- Cu2GaAlO4 [P-3m1, #164]: r2SCAN meta-GGA conventional cell volume 83.28 Å³, number of formula units Z 1
- Mo2Ru3IrCo2 [Pmm2, #25]: r2SCAN meta-GGA unit cell volume 106.1 Å³, number of atoms in the cell 8
- PbFeO(BO3) [Pnma, #62]: r2SCAN meta-GGA cell volume V (28 atoms) 353.1 Å³
- NbRu3 [I4/mmm, #139]: r2SCAN meta-GGA cell volume (Z = 2) 116.5 Å³
- Na2MgSiO4 [Pc, #7]: HSE06 hybrid DFT conventional cell volume (16 atoms) 202.7 Å³
- Zr2RuN [P6_3/mmc, #194]: PET-MAD-S 1.6 (machine-learned potential) cell volume V (8 atoms) 122.0 Å³, volume per atom 15.25 Å³
- Li2RhO3 [C2/m, #12]: r2SCAN meta-GGA volume of the conventional unit cell (24 atoms) 212.4 Å³
- KHgBi [P-6m2, #187]: DFT-LDA conventional cell volume 105.1 Å³, number of atoms in the cell 3
- PbSnSSe [P4/mmm, #123]: DFT-LDA volume of the conventional unit cell (Z = 1) 101.0 Å³
- Li3SbS4 [Pmn2_1, #31]: r2SCAN+rVV10 conventional cell volume (16 atoms) 344.8 Å³, volume per atom 21.55 Å³
- Cs2Mg3N2Se [P6/mmm, #191]: GGA-PBE unit-cell volume 267.4 Å³, number of atoms in the cell 8
- HgNi3XeO8 [R-3m, #166]: r2SCAN+U unit cell volume (hexagonal axes) 558.1 Å³, number of formula units Z 3, volume per atom 14.31 Å³
- IrPdO2 [R-3m, #166]: GGA-PBEsol (remark: doubtful: two programs disagree under PBEsol) cell volume (hexagonal axes, Z = 3) 148.4 Å³, volume per atom 12.36 Å³
- Ba2UPbO6 [Fm-3m, #225]: HSE06 hybrid DFT cell volume V 716.9 Å³, number of atoms in the cell 40
- Fe5Sn [Cmmm]: r2SCAN meta-GGA cell volume (Z = 2) 158.0 Å³
- ErFe2Ge2C [P4/mmm, #123]: r2SCAN meta-GGA volume of the conventional unit cell (Z = 1) 84.36 Å³
- SrCu2O4 [I4_1/a, #88]: SevenNet-0 (machine-learned potential) volume of the unit cell (28 atoms) 348.0 Å³, volume per atom 12.43 Å³
- Sn2AsSe [R-3m, #166]: r2SCAN meta-GGA unit cell volume (hexagonal axes) 302.9 Å³, number of atoms in the cell 12
- In2SbI [P6_3mc, #186]: r2SCAN+D3(BJ) unit cell volume 323.0 Å³, number of atoms in the cell 8
- TiSi2O6 [C2, #5]: rigid-ion Morse (force field) cell volume (18 atoms) 258.5 Å³
- V4NiGa [Cmmm, #65]: r2SCAN+rVV10 cell volume 152.2 Å³, number of atoms in the cell 12
- BeB2 [Cmcm, #63]: r2SCAN+rVV10 conventional cell volume 92.16 Å³, number of formula units Z 4
- YPt2Pb [P6_3/mmc, #194]: r2SCAN meta-GGA cell volume (Z = 2) 168.4 Å³, volume per atom 21.05 Å³
- ZnAlPTe [R3m, #160]: r2SCAN meta-GGA volume of the unit cell (hexagonal axes, 12 atoms) 289.3 Å³, volume per atom 24.11 Å³
- SbAlP2 [R3m, #160]: MACE-MPA-0 (machine-learned potential) volume of the conventional unit cell (hexagonal axes) 313.0 Å³, number of formula units Z 3
- ScCdPd4 [F-43m, #216]: GGA-PBEsol cell volume 399.2 Å³, number of atoms in the cell 24, volume per atom 16.63 Å³
- CsCu3Co4Ge2O12 [C2/m, #12]: r2SCAN+U conventional cell volume (Z = 2) 538.6 Å³
- Zn2SiO4 phase II: r2SCAN meta-GGA volume of the unit cell 318.3 Å³, number of atoms in the cell 28
- Pa2UMo [Fm-3m, #225]: GGA-PBE volume of the conventional unit cell (16 atoms) 341.1 Å³
- rock-salt BaO [Fm-3m]: HSE06 hybrid DFT conventional cell volume (8 atoms) 169.0 Å³
- Fr2Be3S4 [Ibam, #72]: r2SCAN meta-GGA unit cell volume (Z = 4) 813.2 Å³
- Mg3CrN4 [Pmn2_1, #31]: r2SCAN meta-GGA volume of the unit cell (Z = 2) 191.5 Å³, volume per atom 11.97 Å³